Calculations on tetragonal NbCuIn in I4mm with r²SCAN yield an elastic stiffness C11 of 224 GPa, an elastic stiffness C12 of 93.5 GPa, an elastic stiffness C13 of 111 GPa, an elastic stiffness C33 of 183 GPa, an elastic stiffness C44 of 95.2 GPa and an elastic stiffness C66 of 48.8 GPa.